Crystal, Symmetry, System, Theory, Result, observed
Ti2ZnB2, Cmmm, temperature: 300, "self-consistent phonons (a learned potential corrected by PBEsol, on DFT's structure as the potential relaxed it when warm)", S_vib(300 K) from SCPH with a PBEsol-corrected MLIP 85.0 J/(mol K); SCPH phonon stabilisation temperature with an interatomic potential corrected to PBEsol 0.0 K, -
thorium oxysulfide (ThOS), "P4/nmm, #129", temperature: 300, "self-consistent phonons (a learned potential corrected by PBEsol, on DFT's structure as the potential relaxed it when warm)", S_vib(300 K) from SCPH with a PBEsol-corrected MLIP 78.6 J/(mol K); SCPH phonon stabilisation temperature with an interatomic potential corrected to PBEsol 0.0 K, "standard entropy = 76.34 J/(mol K) (PbFCl type, 298.15 K, integrated measured heat capacity)"
Na2LiPr3Cl12, "P3, #143", temperature: 300, "self-consistent phonons (a learned potential corrected by PBEsol, on DFT's structure as the potential relaxed it when warm)", "S_vib(300 K) from SCPH with a PBEsol-corrected MLIP 637 J/(mol K); degree of anharmonicity at 300 K neglecting zero-point vibrations, from SCPH with a PBEsol-corrected machine-learning potential 0.44", -
LiTlI2, "I4/mcm, #140", temperature: 300, "self-consistent phonons (a learned potential corrected by PBEsol, on DFT's structure as the potential relaxed it when warm)", S_vib(300 K) from SCPH with a PBEsol-corrected MLIP 208.0 J/(mol K); SCPH phonon stabilisation temperature with an interatomic potential corrected to PBEsol 0.0 K, -
potassium hexafluoronickelate(IV) (K2NiF6), "Fm-3m, #225", temperature: 300, "self-consistent phonons (a learned potential corrected by PBEsol, on DFT's structure as the potential relaxed it when warm)", S_vib(300 K) from SCPH with a PBEsol-corrected MLIP 251.1 J/(mol K); SCPH phonon stabilisation temperature with an interatomic potential corrected to PBEsol 0.0 K, -
LiLaTe2, "R-3m, #166", temperature: 300, "self-consistent phonons (a learned potential corrected by PBEsol, on DFT's structure as the potential relaxed it when warm)", S_vib(300 K) from SCPH with a PBEsol-corrected MLIP 172.8 J/(mol K); SCPH phonon stabilisation temperature with an interatomic potential corrected to PBEsol 0.0 K, -
Cs2NaAlF6, "Fm-3m, #225", temperature: 300, "self-consistent phonons (a learned potential corrected by PBEsol, on DFT's structure as the potential relaxed it when warm)", S_vib(300 K) from SCPH with a PBEsol-corrected MLIP 291 J/(mol K); SCPH phonon stabilisation temperature with an interatomic potential corrected to PBEsol 0.0 K, -
lead bromide (PbBr2), "Pnnm, #58", temperature: 300, "self-consistent phonons (a learned potential corrected by PBEsol, on DFT's structure as the potential relaxed it when warm)", S_vib(300 K) from SCPH with a PBEsol-corrected MLIP 167.1 J/(mol K); SCPH phonon stabilisation temperature with an interatomic potential corrected to PBEsol 0.0 K, PbBr2 (Pnma): standard entropy = 161.1 J/(mol K) (298 K)